1. PoSe2 [P-3m1, No. 164]: HSE06+D3 total magnetic moment per atom 0.00 μ_B/atom
2. K2VO(P2O7) [P4bm, No. 100]: r²SCAN+U and HSE06 (remark: signs depend on the cell's orientation) piezoelectric stress coefficient e15 0.23 C/m2, piezoelectric stress coefficient e31 -0.01 C/m2, piezoelectric stress coefficient e33 0.24 C/m2
3. BiSbTe [Pnma, No. 62]: r²SCAN+rVV10 R(450 nm) 57 %, R(550 nm) 55 %, R(633 nm) 57 %, R(650 nm) 57 %
4. LaMgNi2Ga2 [P-3m1, No. 164]: AM05 density of electronic states g(E) within roughly 0.2 eV on either side of the Fermi level 0.622 states/eV per atom
5. La2Te [Cmcm, No. 63]: r²SCAN+rVV10 reflectance dip wavelength 410 nm, reflectivity at the bottom of the spectral dip 26 %
6. Sr2WO4 [I4/mmm, No. 139], (100) biaxial strain, ε = +3%: SCAN density of electronic states g(E) within roughly 0.2 eV on either side of the Fermi level 0.296 states/eV per atom
7. MoAs (molybdenum monoarsenide) [P-6m2, No. 187]: r2SCAN meta-GGA Im ε_inter at ħω = 3 eV 16, Im ε_inter at ħω = 5 eV 18
8. InSiO3 [P-31m, No. 162], nitrogen replacing oxygen (N_{O}): r²SCAN with HSE06 band edges zero-phonon line (ZPL) for electron capture at q = 0 2.30 eV, lattice relaxation energy for electron capture by the 0 charge state 1.16 eV, avg. phonon energy (e⁻ capture at q = 0) 70 meV, lower limit of the Huang-Rhys parameter for electron capture at q = 0 16.7, classical barrier for nonradiative electron capture in the 0 charge state 0.28 eV, emission peak energy for radiative electron capture in charge state 0 1.13 eV
9. Sr2LuSbO6 [C2/m]: r²SCAN0 calculated minimum vertical band gap 6.819 eV
10. amorphous Al74Hf16Lu10 oxide: r²SCAN+rVV10 (remark: a learned potential made the glass) average BEC of Al 2.82 e, average BEC of Hf 4.53 e, average BEC of Lu 3.54 e, average BEC of O -2.00 e
11. L12 TiAl3 [Pm-3m]: HSE06 hybrid DFT formation energy from the elements -0.41 eV/atom; vs experimental value: TiAl3 (I4/mmm): formation enthalpy = -145.6 kJ/mol (300 K)
12. CsNaTiO3 [Cmcm], Ti on Na's site: r²SCAN with HSE06 band edges (3+/2+) CTL above the VBM 3.11 eV, (3+/2+) CTL below the CBM 2.05 eV, (2+/1+) CTL above the VBM 3.86 eV, (1+/0) CTL above the VBM 4.34 eV, donor ionization energy (1+/0) 0.82 eV
13. Hg2GeI6 [C2/m, No. 12]: r²SCAN+rVV10 atomic volume 38.3 Å³/atom
14. VPS4 [C2/m, No. 12]: HSE06 hybrid DFT electronic dielectric constant 6.22, refractive index 2.49, double refraction 0.732, sub-gap reflectivity R 0.183, electronic dipole polarizability 18.7 Å³ per formula unit
15. AlPTe4 [P-42c, No. 112]: r²SCAN+rVV10 formation energy from the elements -0.13 eV/atom
16. CaCuN [P4/mmm]: r2SCAN meta-GGA R(450 nm) 27 %, R(550 nm) 29 %, R(633 nm) 31 %, R(650 nm) 31 %